Calculated properties

formula & symmetry & case & method & result \\
\hline
HfZr3O8 & P1 & at 600 K & DFT-r2SCAN & median mean free path of heat carriers 18 nm; thermal-conductivity-weighted median phonon group velocity 3.4 km/s; median phonon lifetime (heat-carrying modes) 4.4 ps \\
MnHCl$_4$ & C2/c & - & r2SCAN+U+rVV10 & mean-field ordering temperature 42 K; Curie–Weiss temperature -32 K; spin-wave bandwidth 6.1 meV; maximum spin-wave velocity 2.7 km/s \\